Calculated properties

Formula & Symmetry & System & Theory & Remark & Result & experiment \\
\hline
Hf₂Pt₂S₃Se₅ & - & isolated sheet & DFT-HSE06 & doubtful & ionization potential 6.07 eV & - \\
orthorhombic Bi₂GeO₅(100) with an orthorhombic CaTiO₃(010) overlayer & - & - & r²SCAN+rVV10 with HSE06 band edges & - & valence offset (film less substrate) 0.271 eV; conduction offset (film less substrate) 0.666 eV & - \\
Na₂NpBr₆ & P4₂/mnm, No. 136 & - & r²SCAN+rVV10 & - & energy above hull 18 meV/atom; cohesive energy 3.47 eV/atom; density 4.32 g/cm³; formation energy with spin-orbit coupling -1.698 eV/atom & - \\
tetragonal perovskite TiSnO₃ (1 1 0) surface & - & terminated by a half-occupied layer of O, with TiSnO beneath & DFT-r2SCAN & - & calculated gap at face 1.25 eV & - \\
germanium(IV) sulfide & P4₁2₁2, No. 92 & - & r²SCAN+rVV10 & - & energy of formation -0.42 eV per atom & GeS2 (phase not stated): formation enthalpy = -125.4 kJ/mol (298 K) \\
MgPt₅Zn₄ & P4/mmm, No. 123 & - & DFT-r2SCAN & - & states at the Fermi level per eV per atom of its element (Pt 5d) 0.16; states at the Fermi level per eV per atom of its element (Zn 3d) 0.008 & - \\
La₃Pt₅Zn₆ & Pmmn, No. 59 & - & DFT-r2SCAN & - & resistivity times mean free path along worst axis 41.7 ×10⁻¹⁶ Ω m² & - \\
Ti₅C₄O & R3̄m, No. 166 & P substituting for C (PC) (site 1 of 2), substitution level 1/16 & DFT-HSE06 & - & density of states within about 0.4 eV of the Fermi level 0.252 states/eV per atom & - \\